Calculated properties

We ran PBE on NaLiFe2Bi2 (space group P4mm) (remark: another spin order may be lower) and found that its total magnetic moment per formula unit is 5.08 μB.

We ran r²SCAN on Mg3SbAs (space group #148) and found that its total magnetic moment per formula unit is 0.00 μB.

We ran r²SCAN on Ce3Pa17 (space group #123) and found that its total magnetic moment per formula unit is 0.00 μB.

We ran r²SCAN on CaIr2Si (space group I41/amd) (remark: the magnetic order is undecided) and found that its total magnetic moment per formula unit is 0.10 μB.

We ran r²SCAN on TlHf2N3 (space group #11) and found that its total magnetic moment per formula unit is 0.00 μB.

We ran r²SCAN+rVV10 on K2PdTe2 (space group #71) and found that its total magnetic moment per formula unit is 0.00 μB.

When SrCu2O4 (space group #88) is calculated with r²SCAN+rVV10, the total magnetic moment per formula unit is 0.00 μB.

We ran r²SCAN on CuN2I (space group #31) and found that its total magnetic moment per formula unit is 0.00 μB.